r2SCAN+rVV10 predicts that C₂H₆N₂O (P2₁2₁2₁) has an enthalpy of formation of -0.43 eV/atom.

PBEsol predicts that Fr₂LuAgI₅Br (I4mm) has a mh* (harmonic average over directions) of 0.503 mₑ, a maximum zone-centre vibrational frequency of the computational cell of 161.3 cm⁻¹ and a mixing enthalpy with respect to Fm-3m Fr₂LuAgBr₆ and Fm-3m Fr₂LuAgI₆ of 3.314 meV/atom.

r2SCAN gives Ca₂NiPtP₂ (Pmc2₁) an interband ε2 at 3 eV of 9.0 and an interband ε2 at 5 eV of 6.5.

r2SCAN gives MgV₄Ru₅ (P4/mmm) a B0 of 212 GPa.

r2SCAN gives W₂CoPt (I4/mmm) (remark: metallic, and in good metals electrons carry most of the heat) a Pugh's ratio B/G of 2.26, a longitudinal wave speed cL of 4.99 km s⁻¹, a vt of 2.63 km s⁻¹, an average elastic wave velocity vm of 2.94 km s⁻¹, a Debye temp. of 361 K and a minimal lattice thermal conductivity (k_min) of 0.97 W/m-K.

r2SCAN gives Gd₇YO₁₂ (I2₁2₁2₁) a Gd-projected mean phonon frequency of 143 cm⁻¹, an Y-projected mean phonon frequency of 198 cm⁻¹ and an O-projected mean phonon frequency of 385 cm⁻¹.

r2SCAN+U predicts that Co₅O₈ (C2) has a mh* along b of 4.7 mₑ, a valence-band hole effective mass at an angle of 12° to the reciprocal axis a* of 7.0 mₑ and a hole mass 12° off the c-axis of 7.5 mₑ.

HSE06 gives Ba₂PdZn₄Si₃ (P-4m2) a theoretical bandgap energy of 0.00 eV.

r2SCAN predicts that Er₂Ni₂Al (Immm) has an electronic density of states at the Fermi level N(EF) of 0.54 per eV per atom.

MACE-MPA-0 (machine-learned potential) predicts that Nb₃Mo₃Al₂ (Pmm2) has a V/N of 16.4 Å³/atom.

r2SCAN predicts that Zn2O(SO4) (C2/m) has a shear modulus of 28.1 GPa, a Young's modulus E of 73.4 GPa, a Poisson's ratio of 0.31, a density of 4.06 g/cc, a bulk modulus of 48.4 GPa and a universal elastic anisotropy index of 2.9.

r2SCAN predicts that NaCl (P6₃/mmc) has a density of 2.19 g/cc and an atomisation energy per atom of 3.26 eV/atom. In experiments on NaCl (Fm-3m), the cohesive energy is 153 kcal/mol (six-coordinate structure). In experiments on NaCl (rocksalt, Fm-3m), the density is 2.2 g/cm³ (298 K).

r2SCAN gives CsTaOBr₄ (C2) a ⟨ε∞⟩ of 3.600 and a long-wavelength index of refraction (isotropic average) of 1.897.

r2SCAN+U predicts that BaNp2F11 (Ima2) has a Ba 5p orbital occupancy per atom of 5.9, a band center ε_5p − E_VBM of occupied Ba states of -10.60 eV, a Np 6d orbital occupancy per atom of 1.2, a band center ε_6d − E_VBM of occupied Np states of -4.92 eV, a Np 5f orbital occupancy per atom of 3.5 and a band center ε_5f − E_VBM of occupied Np states of -2.00 eV.

r2SCAN+D3(BJ) gives ordered In₀.₆Al₀.₄P₀.₈As₀.₂ (Imm2) (remark: doubtful: it includes the strain energy of another functional's geometry) an enthalpy of formation of -0.48 eV/atom.

HSE06 + SOC gives p-type transport in Cu₄TiSe₄ (I-42m) a thermoelectric power at 300 K and a carrier density of 1e+18 cm⁻³ of 565 uV/K, a thermoelectric power at 300 K and a carrier density of 1e+19 cm⁻³ of 370 uV/K, a thermoelectric power at 300 K and a carrier density of 1e+20 cm⁻³ of 200 uV/K and a thermoelectric power at 300 K and a carrier density of 1e+21 cm⁻³ of 99 uV/K.